{"compound": "Ta3Ga2 intermetallic", "space_group": "P4/mbm, #127", "method": "PET-MAD-S 1.6 (machine-learned potential)", "volume of the conventional unit cell [Å³]": 165.1, "number of formula units Z": 2}